{"compound": "trigonal Ba3SrP2N6", "space_group": "P-3m1", "method": "r²SCAN + SOC", "hole-band spin splitting [meV]": 0.00, "valence-band spin-splitting coefficient α [eV Å]": 0.00, "conduction-electron spin splitting [meV]": 0.00, "CB spin-splitting coefficient α [eV Å]": 0.00}
{"compound": "rhombohedral Na4ScRh3O8", "space_group": "R-3m", "method": "r²SCAN + SOC", "hole-band spin splitting [meV]": 0.00, "valence-band spin-splitting coefficient α [eV Å]": 0.00, "conduction-electron spin splitting [meV]": 0.00, "CB spin-splitting coefficient α [eV Å]": 0.00}
{"compound": "orthorhombic K3Na2SnP3", "space_group": "Cmce", "method": "r²SCAN + SOC", "hole-band spin splitting [meV]": 0.00, "valence-band spin-splitting coefficient α [eV Å]": 0.00, "conduction-electron spin splitting [meV]": 0.00, "CB spin-splitting coefficient α [eV Å]": 0.00}
{"compound": "CsK2As", "space_group": "Fm-3m", "method": "r²SCAN + SOC", "hole-band spin splitting [meV]": 0.00, "valence-band spin-splitting coefficient α [eV Å]": 0.00, "conduction-electron spin splitting [meV]": 0.00, "CB spin-splitting coefficient α [eV Å]": 0.00}
{"compound": "tetragonal Ba4Zr3TiO12", "space_group": "I4mm", "method": "r²SCAN + SOC", "hole-band spin splitting [meV]": 0.00, "Δ_SO (conduction band) [eV]": 0.052, "conduction-electron spin splitting [meV]": 0.00}
{"compound": "rhombohedral K4La3ScS8", "space_group": "R-3m", "method": "r²SCAN + SOC", "hole-band spin splitting [meV]": 0.00, "valence-band spin-splitting coefficient α [eV Å]": 0.00, "conduction-electron spin splitting [meV]": 0.00, "CB spin-splitting coefficient α [eV Å]": 0.00}
{"compound": "C11H20AuClN4O", "space_group": "P-1", "method": "r²SCAN + SOC", "hole-band spin splitting [meV]": 0.00, "valence-band spin-splitting coefficient α [eV Å]": 0.00, "conduction-electron spin splitting [meV]": 0.00, "CB spin-splitting coefficient α [eV Å]": 0.00}
{"compound": "FeSi4As4", "space_group": "P1", "method": "r²SCAN + SOC", "hole-band spin splitting [meV]": 7, "valence-band spin-splitting coefficient α [eV Å]": 0.15, "conduction-electron spin splitting [meV]": 3}
{"compound": "monoclinic InAlS2", "space_group": "C2/c", "method": "r²SCAN + SOC", "hole-band spin splitting [meV]": 0.00, "valence-band spin-splitting coefficient α [eV Å]": 0.00, "conduction-electron spin splitting [meV]": 0.00, "CB spin-splitting coefficient α [eV Å]": 0.00}
{"compound": "monoclinic YAcGeO5", "space_group": "C2/c", "method": "r²SCAN + SOC", "hole-band spin splitting [meV]": 0.00, "valence-band spin-splitting coefficient α [eV Å]": 0.00, "conduction-electron spin splitting [meV]": 0.00, "CB spin-splitting coefficient α [eV Å]": 0.00}
{"compound": "orthorhombic CaCuO(AsO4)", "space_group": "P212121", "method": "r²SCAN + SOC", "hole-band spin splitting [meV]": 3, "conduction-electron spin splitting [meV]": 0.00}
{"compound": "monoclinic RbLiSnAs2", "space_group": "C2/m", "method": "r²SCAN + SOC", "hole-band spin splitting [meV]": 0.00, "valence-band spin-splitting coefficient α [eV Å]": 0.00, "conduction-electron spin splitting [meV]": 0.00, "CB spin-splitting coefficient α [eV Å]": 0.00}
{"compound": "monoclinic Ag3(AsF6)I2", "space_group": "C2/m", "method": "r²SCAN + SOC", "hole-band spin splitting [meV]": 0.00, "valence-band spin-splitting coefficient α [eV Å]": 0.00, "conduction-electron spin splitting [meV]": 0.00, "CB spin-splitting coefficient α [eV Å]": 0.00}
{"compound": "trigonal Ba2SrTe3", "space_group": "P-3m1", "method": "r²SCAN + SOC", "hole-band spin splitting [meV]": 0.00, "valence-band spin-splitting coefficient α [eV Å]": 0.00, "conduction-electron spin splitting [meV]": 0.00, "CB spin-splitting coefficient α [eV Å]": 0.00}
{"compound": "triclinic C15H19NO2", "space_group": "P-1", "method": "r²SCAN + SOC", "hole-band spin splitting [meV]": 0.00, "valence-band spin-splitting coefficient α [eV Å]": 0.00, "conduction-electron spin splitting [meV]": 0.00, "CB spin-splitting coefficient α [eV Å]": 0.00}
{"compound": "triclinic C14H40Si6", "space_group": "P-1", "method": "r²SCAN + SOC", "hole-band spin splitting [meV]": 0.00, "valence-band spin-splitting coefficient α [eV Å]": 0.00, "conduction-electron spin splitting [meV]": 0.00, "CB spin-splitting coefficient α [eV Å]": 0.00}
{"compound": "monoclinic MgSiAsP", "space_group": "Cc", "method": "r²SCAN + SOC", "hole-band spin splitting [meV]": 2, "valence-band spin-splitting coefficient α [eV Å]": 0.13, "conduction-electron spin splitting [meV]": 0.00}
{"compound": "triclinic CaMgP2O7", "space_group": "P-1", "method": "r²SCAN + SOC", "hole-band spin splitting [meV]": 0.00, "valence-band spin-splitting coefficient α [eV Å]": 0.00, "conduction-electron spin splitting [meV]": 0.00, "CB spin-splitting coefficient α [eV Å]": 0.00}
{"compound": "LiBi3O4At2", "space_group": "Amm2", "method": "r²SCAN + SOC", "hole-band spin splitting [meV]": 23, "conduction-electron spin splitting [meV]": 260, "CB spin-splitting coefficient α [eV Å]": 2.4}
{"compound": "triclinic C18H17N3OS", "space_group": "P-1", "method": "r²SCAN + SOC", "hole-band spin splitting [meV]": 0.00, "valence-band spin-splitting coefficient α [eV Å]": 0.00, "conduction-electron spin splitting [meV]": 0.00, "CB spin-splitting coefficient α [eV Å]": 0.00}
{"compound": "monoclinic Cs2UO2F4", "space_group": "C2/m", "method": "r²SCAN + SOC", "hole-band spin splitting [meV]": 0.00, "valence-band spin-splitting coefficient α [eV Å]": 0.00, "conduction-electron spin splitting [meV]": 0.00, "CB spin-splitting coefficient α [eV Å]": 0.00}
{"compound": "Na2Y3(TeO3)4Cl3", "space_group": "C2/c", "method": "r²SCAN + SOC", "hole-band spin splitting [meV]": 0.00, "valence-band spin-splitting coefficient α [eV Å]": 0.00, "conduction-electron spin splitting [meV]": 0.00, "CB spin-splitting coefficient α [eV Å]": 0.00}
{"compound": "Rb4US5", "space_group": "I4/m", "method": "r²SCAN + SOC", "hole-band spin splitting [meV]": 0.00, "valence-band spin-splitting coefficient α [eV Å]": 0.00, "conduction-electron spin splitting [meV]": 0.00, "CB spin-splitting coefficient α [eV Å]": 0.00}
{"compound": "monoclinic Ba2CaUO6", "space_group": "C2/m", "method": "r²SCAN + SOC", "hole-band spin splitting [meV]": 0.00, "valence-band spin-splitting coefficient α [eV Å]": 0.00, "conduction-electron spin splitting [meV]": 0.00, "CB spin-splitting coefficient α [eV Å]": 0.00}
{"compound": "monoclinic PdGa2I8", "space_group": "C2/m", "method": "r²SCAN + SOC", "hole-band spin splitting [meV]": 0.00, "valence-band spin-splitting coefficient α [eV Å]": 0.00, "conduction-electron spin splitting [meV]": 0.00, "CB spin-splitting coefficient α [eV Å]": 0.00}
{"compound": "tetragonal BaSrCa2Sb2O", "space_group": "I4mm", "method": "r²SCAN + SOC", "hole-band spin splitting [meV]": 0.00, "conduction-electron spin splitting [meV]": 0.00}
{"compound": "monoclinic Ti2PdPtSn2", "space_group": "Pm", "method": "r²SCAN + SOC", "hole-band spin splitting [meV]": 0.00, "conduction-electron spin splitting [meV]": 8, "CB spin-splitting coefficient α [eV Å]": 0.18}
{"compound": "monoclinic Cs2SeS4", "space_group": "C2/m", "method": "r²SCAN + SOC", "hole-band spin splitting [meV]": 0.00, "valence-band spin-splitting coefficient α [eV Å]": 0.00, "conduction-electron spin splitting [meV]": 0.00, "CB spin-splitting coefficient α [eV Å]": 0.00}
{"compound": "orthorhombic NaLi2CuS2", "space_group": "Ibam", "method": "r²SCAN + SOC", "hole-band spin splitting [meV]": 0.00, "valence-band spin-splitting coefficient α [eV Å]": 0.00, "conduction-electron spin splitting [meV]": 0.00, "CB spin-splitting coefficient α [eV Å]": 0.00}
{"compound": "orthorhombic TlMoO2(PO4)", "space_group": "Fddd", "method": "r²SCAN + SOC", "hole-band spin splitting [meV]": 0.00, "valence-band spin-splitting coefficient α [eV Å]": 0.00, "conduction-electron spin splitting [meV]": 0.00, "CB spin-splitting coefficient α [eV Å]": 0.00}
{"compound": "rhombohedral TlCaSCl", "space_group": "R3m", "method": "r²SCAN + SOC", "hole-band spin splitting [meV]": 0.00, "conduction-electron spin splitting [meV]": 140, "CB spin-splitting coefficient α [eV Å]": 0.52}
{"compound": "TlAlSiO4", "space_group": "Pnma", "method": "r²SCAN + SOC", "hole-band spin splitting [meV]": 0.00, "valence-band spin-splitting coefficient α [eV Å]": 0.00, "conduction-electron spin splitting [meV]": 0.00, "CB spin-splitting coefficient α [eV Å]": 0.00}